DFT results

formula; space group; functional; result
CuTiGe₂; P4/nmm, tetragonal; DFT (r2SCAN); "electric field gradient (EFG) Vzz at titanium nuclei -0.53 ×10²¹ V/m²; asymmetry parameter of the electric field gradient at Ti 0.00; abs(CQ) for Ti 3.18 MHz; frequency of the uppermost Ti NQR line 0.682 MHz; electric field gradient (EFG) Vzz at copper nuclei 1.09 ×10²¹ V/m²; asymmetry parameter of the electric field gradient at Cu 0.00"
Cu₂Sr₂S₃; C2/m, monoclinic; DFT (r2SCAN); "electric field gradient (EFG) Vzz at strontium nuclei -2.59 ×10²¹ V/m²; asymmetry parameter of the electric field gradient at Sr 0.26; abs(CQ) for Sr 19.1 MHz; frequency of the uppermost Sr NQR line 3.17 MHz; electric field gradient (EFG) Vzz at copper nuclei 10.3 ×10²¹ V/m²; asymmetry parameter of the electric field gradient at Cu 0.20"
Sn₂Rh₅La; Immm, orthorhombic; DFT (r2SCAN); "electric field gradient (EFG) Vzz at lanthanum nuclei 6.42 ×10²¹ V/m²; asymmetry parameter of the electric field gradient at La 0.73; abs(CQ) for La 32.0 MHz; frequency of the uppermost La NQR line 6.46 MHz; electric field gradient (EFG) Vzz at tin nuclei 10.2 ×10²¹ V/m²; asymmetry parameter of the electric field gradient at Sn 0.17"
BaTe₃S₆; Cmc2₁, orthorhombic; r²SCAN+rVV10; "electric field gradient (EFG) Vzz at barium nuclei 5.49 ×10²¹ V/m²; asymmetry parameter of the electric field gradient at Ba 0.22; abs(CQ) for Ba 31.3 MHz; frequency of the uppermost Ba NQR line 15.8 MHz"
BaMgPdGa; R3m; DFT (r2SCAN); "electric field gradient (EFG) Vzz at gallium nuclei 9.54 ×10²¹ V/m²; asymmetry parameter of the electric field gradient at Ga 0.00; abs(CQ) for Ga 39.4 MHz; frequency of the uppermost Ga NQR line 19.7 MHz"
Zn₂Pt₉Rh; P4/mmm, tetragonal; DFT (r2SCAN); "electric field gradient (EFG) Vzz at rhodium nuclei 2.34 ×10²¹ V/m²; asymmetry parameter of the electric field gradient at Rh 0.00; electric field gradient (EFG) Vzz at zinc nuclei -0.19 ×10²¹ V/m²; asymmetry parameter of the electric field gradient at Zn 0.00; abs(CQ) for Zn 0.565 MHz; frequency of the uppermost Zn NQR line 0.170 MHz"
Sn5GeCl12; C2/m; r²SCAN+rVV10; "electric field gradient (EFG) Vzz at germanium nuclei 1.91 ×10²¹ V/m²; asymmetry parameter of the electric field gradient at Ge 0.02; abs(CQ) for Ge 9.03 MHz; frequency of the uppermost Ge NQR line 1.51 MHz"
Sn₃CoSc₃; C2/m, monoclinic; DFT (r2SCAN); "electric field gradient (EFG) Vzz at cobalt nuclei -1.67 ×10²¹ V/m²; asymmetry parameter of the electric field gradient at Co 0.89; abs(CQ) for Co 17.0 MHz; frequency of the uppermost Co NQR line 3.32 MHz"